DFT results

- IrGe₄(0001) [P3₁21] on a SrHg(111) [Pm-3m] substrate: r²SCAN+rVV10 work of separation W_sep 1.83 J m⁻², d_min (film–substrate) 2.72 Å, Φ(film) − Φ(substrate) 1.51 eV